Al₃FeIr₄ in P4/mmm
functional: r2SCAN+rVV10
unit-cell volume: 106.9 Å³
number of atoms in the cell: 8

CoPt₂Sc in P4/mmm
functional: SevenNet-l3i5 (machine-learned potential)
unit-cell volume: 60.91 Å³
number of formula units Z: 1

Co₃Ni₁₃ in Amm2
functional: DFT (r2SCAN)
volume of the unit cell (32 atoms): 337.9 Å³

SnGe2Se3 in P21/m
functional: r2SCAN+rVV10
volume of the conventional unit cell (Z = 2): 303.9 Å³

CrRh6Ir2 in C2/m
functional: DFT (r2SCAN)
unit-cell volume (Z = 2): 247.0 Å³

Cu₂HfZr₃ in P4mm
functional: r2SCAN+rVV10
unit cell volume: 113.5 Å³
number of atoms in the cell: 6

Cu₈Rh in I4/mmm
functional: r2SCAN+rVV10
cell volume V: 209.0 Å³
number of formula units Z: 2

GePtSn₂Sr in I4mm
functional: HSEsol
unit cell volume: 233.8 Å³
number of atoms in the cell: 10
volume per atom: 23.38 Å³